AlAuLa2 (#123) was studied in DFT-r2SCAN, where its avg. Bader charge (La) equals 1.29 e, its avg. Bader charge (Au) equals -1.41 e and its avg. Bader charge (Al) equals -1.16 e. Within DFT-r2SCAN, RbCd3C4O12 (#155) is found to have a net spin moment of 0.05 Bohr magnetons per atom. Cu2ZnSnS4 (Pmn21) was studied in DFT-r2SCAN, where its average second-order on-site IFC of Cu atoms equals 62 N/m, its average second-order on-site IFC of Zn atoms equals 103 N/m, its average second-order on-site IFC of Sn atoms equals 208 N/m and its average second-order on-site IFC of S atoms equals 146 N/m. the AlSb(110)/Cu2ZnGeS4(110) interface was studied in r2SCAN+rVV10 with HSE06 band edges, where its valence band step from Cu2ZnGeS4 to AlSb equals 0.693 eV and its conduction band step from Cu2ZnGeS4 to AlSb equals 0.585 eV.